{"formula": "Mo2Pt9Cu", "sg": "P4/mmm", "xc": "r²SCAN", "mean atomic volume [Å^3/atom]": 15.0}
{"formula": "monoclinic Au2InSb", "sg": "P2_1/m, No. 11", "case": "P21/m site ordering, fraction of unlike pairs = 40%", "xc": "r²SCAN", "ρ [g/cc]": 11.88, "mean nearest-neighbour distance [angstrom]": 2.777}
{"formula": "rhombohedral Li3Pa3USe8", "sg": "R-3m, No. 166", "xc": "r²SCAN", "magnetic moment per atom [Bohr magnetons per atom]": 0.53}
{"formula": "trigonal Rh7PdZn6Te", "sg": "P3m1, No. 156", "case": "(0001) slab", "xc": "r²SCAN", "adsorption energy of the undissociated H2 molecule with the r²SCAN meta-GGA [eV]": -0.87}
{"formula": "trigonal Rb2ScInO4", "sg": "P-3m1, No. 164", "xc": "r²SCAN", "m_e* [m_0]": 0.51}
{"formula": "rhombohedral ZrHSeBr", "sg": "R3m, No. 160", "xc": "r2SCAN+rVV10 shifted to the HSE06 gap", "calculated absorption onset relative to the band gap [eV]": 0.26, "photon energy hν at the 10 per micron onset of direct absorption [eV]": 2.77, "linear absorption coefficient (direct transitions, 589 nm) [per μm]": 0.00, "η_max of an ideal 0.5 μm thick solar cell (direct transitions only) [%]": 7.5}
{"formula": "tetragonal VFe4", "sg": "P4_2/m, No. 84", "xc": "r²SCAN", "V-site V_zz [×10²¹ V/m²]": 0.34, "V-site field-gradient asymmetry parameter": 0.80, "size of the V NMR quadrupolar coupling C_Q [MHz]": 0.428, "maximum vanadium nuclear quadrupole resonance (NQR) frequency [MHz]": 0.085}
{"formula": "LaSiO3F", "sg": "P-62c", "xc": "HSE", "electronic dielectric constant": 2.98, "index of refraction (n)": 1.73, "double refraction": 0.004, "normal-incidence reflectance below the band gap": 0.071, "electronic polarisability [Å³ per formula unit]": 7.48}
{"formula": "tetragonal NaAcOSe", "sg": "P4/nmm, No. 129", "xc": "r2SCAN with spin–orbit coupling", "valence-band spin-splitting energy [meV]": 0.00, "valence-band spin-splitting strength α_v [eV Å]": 0.00, "spin splitting of the conduction band [meV]": 0.00, "conduction-band spin-splitting coefficient α [eV Å]": 0.00}
{"formula": "monoclinic BaYCoMnO5", "sg": "Cm, No. 8", "xc": "r2SCAN+U", "Ba-site V_zz [×10²¹ V/m²]": 11.3, "Ba-site field-gradient asymmetry parameter": 0.09, "size of the Ba NMR quadrupolar coupling C_Q [MHz]": 64.6, "maximum barium nuclear quadrupole resonance (NQR) frequency [MHz]": 32.4, "Y-site V_zz [×10²¹ V/m²]": -0.61, "Y-site field-gradient asymmetry parameter": 0.38}
{"formula": "monoclinic C16H16I2O14Zn2", "sg": "C2, No. 5", "case": "electrons as charge carriers", "xc": "r2SCAN with spin–orbit coupling", "remark": "The electrons are so heavy that they may hop rather than move in bands, which the calculation assumes", "largest ratio of power factor to scattering time at 300 K [×10¹⁰ W/(m K² s)]": 1.1, "largest ratio of power factor to scattering time at 600 K [×10¹⁰ W/(m K² s)]": 0.71, "largest ratio of power factor to scattering time at 900 K [×10¹⁰ W/(m K² s)]": 0.70}
{"formula": "monoclinic MnGe2F6", "sg": "P2_1/c, No. 14", "xc": "r2SCAN+U", "phonon cut-off frequency ν_max [cm^-1]": 576, "highest Γ-point LO phonon wavenumber [cm^-1]": 576, "centroid of the phonon DOS [cm^-1]": 236, "Debye temperature from the mean lattice vibrational frequency [K]": 453, "width of the widest forbidden frequency range between phonon bands [cm^-1]": 30, "zero-point vibrational energy [meV per atom]": 43.9}
{"formula": "cubic Yb4Mg4Fe3H22", "sg": "P-43m, No. 215", "case": "electrons as charge carriers", "xc": "HSE06 with spin–orbit coupling", "Seebeck coefficient S at T = 600 K and doping concentration 1e+18 cm⁻³ [uV/K]": -678, "Seebeck coefficient S at T = 600 K and doping concentration 1e+19 cm⁻³ [uV/K]": -480, "Seebeck coefficient S at T = 600 K and doping concentration 1e+20 cm⁻³ [uV/K]": -291, "Seebeck coefficient S at T = 600 K and doping concentration 1e+21 cm⁻³ [uV/K]": -131}
{"formula": "monoclinic Eu4PtPd", "sg": "C2/m, No. 12", "xc": "GGA-PBEsol", "Eu-site bond length averaged over the 3 nearest neighbours [angstrom]": 2.873}
{"formula": "tetragonal Al4Fe2IrRh", "sg": "P4/mmm, No. 123", "case": "in the unit cell of Ti4Fe2IrRh", "xc": "N12", "calculated energy gap [eV]": 0.00}
{"formula": "triclinic C14H15N3O4", "sg": "P-1, No. 2", "xc": "r2SCAN+rVV10", "mean atomic volume [Å^3/atom]": 8.8}